DFT results

Calculations on Au4AgSn3 in Pmm2 with optPBE-vdW yield a unit cell volume (Z = 1) of 187.8 Å³.
Calculations on TiHf2CN2 in I4mm with TM yield a unit cell volume of 134.1 Å³ and a number of formula units Z of 2.
With r2SCAN+rVV10, we obtain for Zr3O3N2 in Cmcm a volume of the unit cell (Z = 4) of 456.0 Å³.
Calculations on TaRuCN in R3m with GGA-PBEsol yield a unit cell volume (hexagonal axes, 12 atoms) of 127.0 Å³ and a volume per atom of 10.58 Å³.
With r2SCAN+rVV10, we obtain for Zr3Si5C6Ge2 in P3m1 a cell volume of 227.8 Å³ and a number of atoms in the cell of 16.
Calculations on NiAs-type VP in P63/mmc with r2SCAN meta-GGA yield a unit-cell volume (4 atoms) of 53.13 Å³.
Calculations on ScY3Ag2 in P4/mmm with rSCAN yield a unit-cell volume (6 atoms) of 153.1 Å³ and a volume per atom of 25.52 Å³.
Calculations on hexagonal Ni2P with optB86b-vdW yield a volume of the unit cell of 99.36 Å³, a number of formula units Z of 3 and a volume per atom of 11.04 Å³.
With HSE06 hybrid DFT, we obtain for La8As2Te4SeS in C2/m a unit cell volume of 985.6 Å³ and a number of formula units Z of 2.
Calculations on Au2In3Ga9 in Immm with r2SCAN meta-GGA yield a conventional cell volume (28 atoms) of 557.2 Å³ and a volume per atom of 19.90 Å³.
Calculations on Ta4HgSe in P4mm with r2SCAN+rVV10 yield a unit-cell volume of 114.4 Å³ and a number of atoms in the cell of 6.
Calculations on CsKMg2As2 in P4mm with r2SCAN+SOC yield a cell volume V (6 atoms) of 177.2 Å³.
Calculations on Ba2PdSe3 in Immm with HSE06 hybrid DFT yield a cell volume V of 365.3 Å³, a number of atoms in the cell of 12 and a volume per atom of 30.44 Å³.
With r2SCAN+SOC, we obtain for InGa2B2P5 in R3m a unit-cell volume (hexagonal axes) of 531.8 Å³, a number of formula units Z of 3 and a volume per atom of 17.73 Å³.
Calculations on Cu3Ni in Pm-3m with SevenNet-0 (machine-learned potential) yield a conventional cell volume (4 atoms) of 46.29 Å³.
Calculations on CsCl-type CaPd with WC yield a unit cell volume of 41.86 Å³ and a number of atoms in the cell of 2.
Calculations on Cu3AsTe4 in Pmn21 with r2SCAN meta-GGA yield a volume of the unit cell (Z = 2) of 423.1 Å³.
Calculations on Li5BiO4 in P-1 with r2SCAN meta-GGA yield a unit cell volume of 217.2 Å³ and a number of atoms in the cell of 20.
Calculations on CuSn2As3 in Cc with r2SCAN+rVV10 yield a cell volume V of 605.5 Å³, a number of formula units Z of 4 and a volume per atom of 25.23 Å³.
With MACE-MPA-0 (machine-learned potential), we obtain for Sb in Pm-3m a volume of the unit cell of 29.97 Å³ and a number of atoms in the cell of 1.
With GGA-PBE, we obtain for Si2GeSn in R3m a unit cell volume (hexagonal axes) of 297.8 Å³ and a number of atoms in the cell of 12.
With PET-OMat-S (machine-learned potential), we obtain for InGaNAs in P3m1 a conventional cell volume of 78.68 Å³, a number of atoms in the cell of 4 and a volume per atom of 19.67 Å³.
With r2SCAN+rVV10, we obtain for Co2(OH)F3 in P-3m1 a unit cell volume (14 atoms) of 140.3 Å³.
Calculations on InIrO4 in P21/c with r2SCAN meta-GGA yield a unit cell volume of 141.0 Å³, a number of atoms in the cell of 12 and a volume per atom of 11.75 Å³.
With GGA-PBEsol, we obtain for CdF2 in P42/mnm a volume of the conventional unit cell of 91.98 Å³, a number of atoms in the cell of 6 and a volume per atom of 15.33 Å³.
Calculations on Hf3Ti2TaN6 in Cm with r2SCAN meta-GGA yield a unit cell volume (Z = 2) of 259.4 Å³.
Calculations on MnFeAs in P-62m with GGA-PBEsol yield a unit cell volume (9 atoms) of 112.2 Å³.
Calculations on Mn2NiGe2 in P-6m2 with r2SCAN meta-GGA yield a cell volume V (Z = 1) of 73.85 Å³.
Calculations on CsNaInBi in R3m with r2SCAN meta-GGA yield a unit-cell volume (hexagonal axes) of 505.3 Å³, a number of atoms in the cell of 12 and a volume per atom of 42.11 Å³.
Calculations on BaCdO2 in P3121 with PBEsol0 yield a cell volume V of 226.9 Å³, a number of formula units Z of 3 and a volume per atom of 18.91 Å³.
Calculations on MgBeZn2Te4 in R3m with GGA-PBEsol yield a cell volume (hexagonal axes, Z = 3) of 664.2 Å³.
With GGA-PBE, we obtain for ScAlGa2N4 in R3m a volume of the conventional unit cell (hexagonal axes, 24 atoms) of 236.8 Å³.